Computed values

Compound, Space group, Method, Remark, Result
BaSr₃Po₄, Pm3̄m, r²SCAN, -, unit cell volume 336.4 Å³; number of formula units Z 1
KZn₄Sb₃, P4/mmm, r²SCAN, -, cell volume 211.0 Å³; number of atoms in the cell 8
MgCdSnGeO6, R3, PBEsol, -, "unit cell volume (hexagonal axes, 30 atoms) 329.2 Å³"
B2AsP, R3m, SevenNet-l3i5 (machine-learned potential), -, "cell volume (hexagonal axes, Z = 6) 308.6 Å³; volume per atom 12.86 Å³"
TaWInC, P6̄m2, r²SCAN+SOC, -, unit cell volume (8 atoms) 120.9 Å³; volume per atom 15.11 Å³
Hf₂TaTe₆, C2/m, optB88-vdW, -, unit cell volume 553.5 Å³; number of atoms in the cell 18
NbV3Si3Ge, Pm, PET-OMat-S (machine-learned potential), -, unit-cell volume (Z = 1) 114.8 Å³
CsAcW₂O₇, P4/mmm, r²SCAN+U, -, volume of the conventional unit cell (11 atoms) 172.8 Å³
FeCo₆Zn, P6̄m2, r²SCAN, -, unit cell volume 89.04 Å³; number of formula units Z 1; volume per atom 11.13 Å³
RbBiTe2, R-3m, r²SCAN, -, "conventional cell volume (hexagonal axes, 12 atoms) 470.3 Å³"
BaSr2UO6, Pc, r²SCAN, -, cell volume (Z = 2) 336.4 Å³
B20 ruthenium monosilicide, -, PET-OMat-S (machine-learned potential), -, volume of the unit cell 106.1 Å³; number of atoms in the cell 8; volume per atom 13.26 Å³
RbZnBr3, P63/mmc, PET-OMat-S (machine-learned potential), -, cell volume 324.5 Å³; number of formula units Z 2
In2Al2PSb2As, C2, LDA, -, cell volume V 430.9 Å³; number of formula units Z 2; volume per atom 26.93 Å³
Ca₃Ti₃Cu₄, P4/mmm, r²SCAN, -, cell volume V 200.5 Å³; number of formula units Z 1
CsKSe, P4/nmm, PET-OMAD-S+D3(BJ) (machine-learned potential), -, unit cell volume (6 atoms) 213.7 Å³
RbNaZnS2, C2/c, PBEsol, -, unit cell volume 500.5 Å³; number of formula units Z 4
LiMg2NTe, P4/mmm, PET-OMAD-S (machine-learned potential), -, volume of the conventional unit cell 78.71 Å³; number of formula units Z 1
Li₂BaCd₂Ge₂, R3̄m, r²SCAN, -, "conventional cell volume (hexagonal axes, Z = 3) 481.1 Å³"
strontium orthovanadate, C2/m, HSE06, -, volume of the unit cell (26 atoms) 368.8 Å³
Ag₂AuAl, P4/mmm, EAM (force field), doubtful: it relaxed to a cell whose proportions differ from the given one's by over 8%, unit cell volume (4 atoms) 67.13 Å³
MgVI₄, P2/m, BEEF-vdW, -, volume of the unit cell 219.7 Å³; number of atoms in the cell 6
K₂LiInCl₆, P3̄m1, r²SCAN+D3(BJ)-ATM, -, cell volume V 257.2 Å³; number of atoms in the cell 10
tetragonal scheelite BiVO4, I41/a, PBEsol, -, cell volume 302.3 Å³; number of atoms in the cell 24
Y2ScAlN4, Pmmm, HSE06, -, unit cell volume (8 atoms) 99.64 Å³
Li₂CaCeF₈, I4̄, r²SCAN+rVV10, -, volume of the conventional unit cell (Z = 2) 290.4 Å³
Ti₄CO, I4₁md, r²SCAN, -, conventional cell volume 302.4 Å³; number of atoms in the cell 24; volume per atom 12.60 Å³
Mn₂Al₃Si₃O₁₁(OH)₃, P2₁/m, MS2, -, volume of the conventional unit cell (50 atoms) 454.5 Å³
PTaO₄, Cmmm, MACE-MPA-0 (machine-learned potential), -, volume of the conventional unit cell (Z = 2) 123.5 Å³
lanthanum yttrium oxide, R3̄, PBEsol, -, volume of the unit cell (hexagonal axes) 469.6 Å³; number of atoms in the cell 30; volume per atom 15.65 Å³
TaNbAu₂, Cmm2, PBEsol, -, volume of the conventional unit cell 138.6 Å³; number of formula units Z 2
Ti₅V₂, R3̄m, PBEsol, -, cell volume (hexagonal axes) 328.5 Å³; number of formula units Z 3